PET-OMat-S (machine-learned potential) predicts that Ir4NiPd4 (Imm2) has a compression modulus of 242 GPa.
r2SCAN meta-GGA gives TiRhSr3O7 (I4mm) a compression modulus of 153 GPa.
r2SCAN+rVV10 gives VAgTe4 (C2/m) a compression modulus of 35 GPa.
DFT (PBEsol) gives ZrHf5N6 (C2/m) a compression modulus of 282 GPa.
r2SCAN meta-GGA gives InAsO3 (Pnma) a compression modulus of 124 GPa.
r2SCAN meta-GGA predicts that AlGa2Ir2NiTi3 (Amm2) has a compression modulus of 187 GPa.
r2SCAN meta-GGA predicts that Y2Gd2O4TeCl2 (I4/mmm) has a compression modulus of 85 GPa.
WC gives ScY3O (Pm-3m) a compression modulus of 73 GPa.
r2SCAN meta-GGA predicts that VNb2Ge6 (C222) has a compression modulus of 144 GPa.
r2SCAN+rVV10 gives C12H12CoO6 (P2_1/c) a compression modulus of 31 GPa.
r2SCAN meta-GGA gives Ni7Mg4Ge6 (Im-3m) a compression modulus of 121 GPa.
r2SCAN meta-GGA gives delafossite CuYO2 (R-3m) a compression modulus of 128 GPa.
r2SCAN+U predicts that V2Ca3O7 (Cmc2_1) has a compression modulus of 158 GPa.
PET-MAD-S 1.6 (machine-learned potential) gives Cd3PbTe4 (Pm-3m) a compression modulus of 46 GPa.
SevenNet-l3i5 (machine-learned potential) gives NiTiSc (Pnma) (remark: doubtful: it relaxed to a cell whose proportions differ from the given one's by over 8%) a compression modulus of 107 GPa.
r2SCAN meta-GGA gives La4Ga6O15 (Ima2) a compression modulus of 130 GPa.
r2SCAN meta-GGA predicts that Cu2LaSi (R-3m) has a compression modulus of 94 GPa.
r2SCAN meta-GGA predicts that Rh2CuTe4 (Fd-3m) has a compression modulus of 82 GPa.
N12 predicts that Pd2PtCu (P4/mmm) has a compression modulus of 188 GPa.
r2SCAN meta-GGA predicts that Be4IrHf (F-43m) has a compression modulus of 183 GPa.
r2SCAN meta-GGA predicts that cubic perovskite CaCsH3 has a compression modulus of 25 GPa.
PET-MAD-S 1.6 (machine-learned potential) predicts that WHf2C2N (Imm2) has a compression modulus of 259 GPa.
r2SCAN meta-GGA predicts that ScBi2CaO6 (R3) has a compression modulus of 113 GPa.
r2SCAN meta-GGA predicts that TaUO5 (P222_1) has a compression modulus of 187 GPa.
r2SCAN meta-GGA gives PaBaO3 (Pm-3m) a compression modulus of 125 GPa.
r2SCAN meta-GGA predicts that GaPt7Ge2 (I4/mmm) has a compression modulus of 213 GPa.
r2SCAN meta-GGA predicts that Al4FeSc2Ge2 (I4/mmm) has a compression modulus of 99 GPa.
r2SCAN+rVV10 gives PuRb2Cl5 (Pnma) a compression modulus of 22 GPa.
r2SCAN meta-GGA gives Ni3VTe2Se2 (Cmm2) a compression modulus of 41 GPa.
r2SCAN+rVV10 predicts that Sr2(CN2)I2 (C2/m) has a compression modulus of 17 GPa.
DFT (PBEsol) gives PtScAs (F-43m) a compression modulus of 131 GPa.
r2SCAN meta-GGA predicts that Ba5CaAu4 (C2/m) has a compression modulus of 20 GPa.